## frankdicksonite (BaF2)
DFT (PBEsol) results
volume of the unit cell: 230.5 Å³
number of atoms in the cell: 12

## MoSe2Te2Ti (space group P3m1)
rev-vdW-DF2 results
cell volume V: 141.4 Å³
number of formula units Z: 1

## InPSi (space group R3m)
SCAN results
cell volume (hexagonal axes): 422.4 Å³
number of atoms in the cell: 18

## Na2BaUOS4 (space group P4/m)
r2SCAN meta-GGA results
cell volume V (9 atoms): 210.2 Å³

## α-AlF3 (space group R-3c)
DFT (PBEsol) results
cell volume (hexagonal axes): 265.2 Å³
number of formula units Z: 6

## GaY (space group Cmcm)
DFT (PBEsol) results
unit-cell volume: 185.2 Å³
number of formula units Z: 4
volume per atom: 23.16 Å³

## Ag2CdSSe3Sn (space group Pc)
r2SCAN+rVV10 results
volume of the unit cell: 425.1 Å³
number of formula units Z: 2

## L11 CoPt
EAM (force field) results
cell volume V (hexagonal axes, Z = 3): 77.47 Å³

## Au2Pd (space group I4/mmm)
PET-MAD-S 1.6 (machine-learned potential) results
unit cell volume: 100.9 Å³
number of formula units Z: 2

## ordered Hf0.75Zr0.25Mn2 (space group R3m)
r2SCAN meta-GGA results
unit cell volume (hexagonal axes): 573.8 Å³
number of atoms in the cell: 36

## HInO2 (space group Pmn21)
HSE06 hybrid DFT results
volume of the conventional unit cell: 80.24 Å³
number of atoms in the cell: 8

## Hf3N4Ta4Zr (space group I4mm)
BEEF-vdW results
volume of the unit cell: 344.8 Å³
number of formula units Z: 2
volume per atom: 14.37 Å³